Computed values

HoIrSi (space group Pnma) | r2SCAN meta-GGA | ⟨V_Bader⟩(Ho) 14.8 Å³ | ⟨V_Bader⟩(Ir) 23.5 Å³ | ⟨V_Bader⟩(Si) 14.5 Å³
Zr7C3N4 (space group Cm), B substituting for C (site 2 of 3), 1 in 9 | HISS | density of electronic states g(E) within roughly 0.4 eV on either side of the Fermi level 0.179 states/eV per atom
Zn3Co (space group R3, rhombohedral) | r2SCAN meta-GGA (remark: the magnetic order is undecided) | total magnetic moment per atom 0.25 μB/atom
BTe3O3F15 (space group P63/m), +3% biaxial strain in the (0001) plane, other dimensions held | r2SCAN meta-GGA | calculated E_g^dir 5.297 eV
AuAsF6 (space group Ia-3, cubic) | r2SCAN meta-GGA | energy above hull (E_hull) 63 meV/atom | energy of cohesion 3.25 eV per atom | crystallographic density D_x 5.97 g/cc | formation energy with SOC -1.788 eV per atom
PtCoSi4 (space group R-3m, rhombohedral) | r2SCAN meta-GGA | V_zz(Co) -1.61 ×10²¹ V/m² | EFG asymmetry parameter η at the Co site 0.00 | modulus of the cobalt nuclear quadrupole coupling e²Qq/h 16.3 MHz | frequency of the uppermost Co NQR line 3.50 MHz
Ba2CaMoO6 (space group Fm-3m) | r2SCAN meta-GGA | rigidity modulus 68.5 GPa | Young's modulus 173 GPa
Sn3GeSi (space group R3m, rhombohedral), [1-100]–[0001] shear strain: +1.8% | r2SCAN meta-GGA | elastic strain energy 0.886 meV/atom | shear stress 0.534 GPa
Pd4Au (space group I4/mmm, tetragonal) | r2SCAN meta-GGA | density of electronic states g(E) within roughly 0.2 eV on either side of the Fermi level 1.206 states/eV per atom
β-Ga2O3 (space group C2/m), Ti on Ga's site next to a vacancy of Ga | HSE06 hybrid DFT | net magnetic moment of the defect with charge 0 2 μB | net magnetic moment of the defect with charge -2 0 μB
Mo2NbTaP4 (space group Pmm2, orthorhombic) | DFT (PBEsol) | minimum optical phonon frequency ω_min at the Γ point (imaginary modes negative) 117.0 cm⁻¹ | electron-phonon interaction constant lambda 0.253 | mean free path of electrons at 300 K 9.571 nm
body-centered tetragonal niobium(IV) oxide (space group I4_1/a, tetragonal) | r2SCAN meta-GGA | elastic tensor component C11 395 GPa | elastic tensor component C12 125 GPa | elastic tensor component C13 175 GPa | elastic tensor component C33 391 GPa | elastic tensor component C44 91.6 GPa | elastic tensor component C66 55.8 GPa [measured: C11 433 GPa (low-temperature phase (distorted rutile), at low temperature), C12 93 GPa (low-temperature phase (distorted rutile), at low temperature), C13 171 GPa (low-temperature phase (distorted rutile), single crystal, low temperature), C33 388 GPa (single crystal, 293 K), C44 94 GPa (single crystal, 293 K), C66 57 GPa (low-temperature phase (distorted rutile), single crystal, low temperature)]
InCoMn2 (space group Imm2, orthorhombic) | r2SCAN meta-GGA | elastic tensor component C11 133 GPa | elastic tensor component C12 80.2 GPa | elastic tensor component C13 91.0 GPa | elastic tensor component C22 211 GPa | elastic tensor component C23 12.2 GPa | elastic tensor component C33 183 GPa
Al2Au3Ba (space group Cmcm, orthorhombic) | r2SCAN meta-GGA | calculated E_g 0.00 eV
10H-SiC (space group P3m1), P on C's site, site 1a at 0 0 0.68 | r²SCAN with HSE06 band edges | (+/0) level relative to the valence band maximum 2.84 eV | (+/0) level's depth below the conduction band minimum 0.06 eV [measured: SiC (6H, P63mc): defect level below the conduction band 80 meV (for P, donor, hexagonal site), defect level below the conduction band 81.8 meV (for P, donor, one of three levels)]
GaAgAt4 (space group I-4, tetragonal) | r²SCAN+rVV10 | V_zz(Ag) 1.14 ×10²¹ V/m² | EFG asymmetry parameter η at the Ag site 0.00 | V_zz(Ga) 0.86 ×10²¹ V/m² | EFG asymmetry parameter η at the Ga site 0.00 | modulus of the gallium nuclear quadrupole coupling e²Qq/h 3.57 MHz | frequency of the uppermost Ga NQR line 1.78 MHz
SnSi11 (space group Pm, monoclinic), As_Si defect (site 6 of 11), 1 of 22 replaced | HSE06 hybrid DFT | calculated energy gap between occupied and unoccupied states 0.000 eV
Al3InSb4 (space group I-42m, tetragonal), H_i defect | the study of a defect in HSE06 (with r²SCAN's lattice and size correction) | HSE06 donor ionization energy 0.85 eV | defect acceptor charge transition level (CTL) relative to E_V from the HSE06 hybrid functional 0.74 eV | deepest defect level from the nearest band edge (HSE06) 0.74 eV | HSE06 formation energy of H_i⁺ at the VBM (H2 gas reference) 1.23 eV
La3Co7Cu2 (space group R-3m) | r2SCAN meta-GGA | maximum integrated spin magnetization within an atomic sphere 1.66 μB
Mg14ZnCrO16 (space group Pmmm) | r²SCAN+U | m_e* along a 0.63 m₀ | effective electron mass in the c direction 2.1 m₀ | conduction-band effective mass along b 18 m₀
orthorhombic tungsten diphosphide, mobile holes (h⁺) | r²SCAN + SOC (remark: The undoped crystal's own electrons and holes change the coefficient by 10 μV/K or more up to 10²¹ per cm³ at 300 K, up to 10²¹ at 600 K and up to 10²¹ at 900 K, and the second set's often at heavier doping and lower temperature too. Those values hang on the overlap, and on giving electrons and holes the same relaxation time. r2SCAN can close a real gap. HSE06 gives these bands no gap) | thermoelectric power (TEP) at 600 K with doping of 1e+18 per cubic centimetre 1 μV/K | thermoelectric power (TEP) at 600 K with doping of 1e+19 per cubic centimetre 1 μV/K | thermoelectric power (TEP) at 600 K with doping of 1e+20 per cubic centimetre 2 μV/K | thermoelectric power (TEP) at 600 K with doping of 1e+21 per cubic centimetre 2 μV/K
W3MoNb12 (space group I4/mmm, tetragonal), +1% (001) biaxial strain, out-of-plane dimension fixed | MACE-MPA-0 (machine-learned potential) | elastic strain energy 5.263 meV/atom | mean in-plane stress σ_∥ (positive = tensile) 4.687 GPa
NiOF3 (space group P-1, triclinic) | r²SCAN+U+rVV10 | elastic tensor component C24 -6.8 GPa | elastic tensor component C25 5.4 GPa | elastic tensor component C26 12.7 GPa | elastic tensor component C34 0.3 GPa | elastic tensor component C35 6.7 GPa | elastic tensor component C36 2.4 GPa
Re3Gd2Si5 (space group P4/mnc, tetragonal) | r2SCAN meta-GGA | N(E_F) with SOC 0.37 per eV per atom